{"formula": "K3Sr2Bi3Se8", "sg": "R-3m", "xc": "r2SCAN+rVV10", "cell volume (hexagonal axes) [Å³]": 1439, "number of atoms in the cell": 48, "volume per atom [Å³]": 29.97}